Calculated properties

Q: What does PBE give for Al1 In1 N3 Y1 [Imm2]?
A: The conventional cell volume (12 atoms) is 146.5 Å³.

Q: What does PBEsol give for Be2 Cd2 S1 Se3 [P3m1]?
A: The conventional cell volume is 171.3 Å³, the number of formula units Z is 1 and the volume per atom is 21.41 Å³.